Simulation summary

When amorphous MgSiO3 on top of WSe2 monolayer is calculated with r²SCAN (remark: a learned potential made the glass; this method failed its lab check), the insulator density is 2.592 g/cm^3 and the relative permittivity of the insulating film at optical frequencies is 2.401.
When amorphous B0.8Y0.2O1.5 on top of GaN is calculated with r²SCAN (remark: a learned potential made the glass), the insulator density is 2.598 g/cm^3 and the relative permittivity of the insulating film at optical frequencies is 2.465.
When amorphous Tb2O3 on top of 4H-SiC is calculated with r²SCAN (remark: a learned potential made the glass), the insulator density is 7.70 g/cm^3 and the relative permittivity of the insulating film at optical frequencies is 3.81.
When amorphous Be0.7In0.3O1.15 on top of Si is calculated with r²SCAN (remark: a learned potential made the glass; this method failed its lab check), the insulator density is 4.418 g/cm^3 and the relative permittivity of the insulating film at optical frequencies is 3.315.
We ran r²SCAN on amorphous Si0.7Tb0.3O1.13N0.48 on GaN (remark: a learned potential made the glass) and found that its insulator density is 4.34 g/cm^3 and its relative permittivity of the insulating film at optical frequencies is 3.17.
When amorphous LaYO3 on top of InGaAs2 is calculated with r²SCAN (remark: a learned potential made the glass; this method failed its lab check), the insulator density is 5.471 g/cm^3 and the relative permittivity of the insulating film at optical frequencies is 3.926.
When amorphous Nd0.7Al0.3O1.5 on top of 4H-SiC is calculated with r²SCAN (remark: a learned potential made the glass), the insulator density is 5.80 g/cm^3 and the relative permittivity of the insulating film at optical frequencies is 3.73.
We ran r²SCAN on amorphous Hf0.5Si0.5O1.22N0.52 on 4H-SiC (remark: a learned potential made the glass) and found that its insulator density is 6.018 g/cm^3 and its relative permittivity of the insulating film at optical frequencies is 3.731.
We ran r²SCAN on amorphous Ga0.7Si0.3O1.65 on 4H-SiC (remark: a learned potential made the glass) and found that its insulator density is 3.77 g/cm^3 and its relative permittivity of the insulating film at optical frequencies is 2.77.
We ran r²SCAN on amorphous LaYO3 on top of 4H-SiC (remark: a learned potential made the glass) and found that its insulator density is 5.47 g/cm^3 and its relative permittivity of the insulating film at optical frequencies is 3.93.